{"compound": "AlGa₈Pt₆", "space_group": "R3̄, No. 148", "method": "r²SCAN", "interband ε2 at 3 eV": 15, "interband ε2 at 5 eV": 7.8}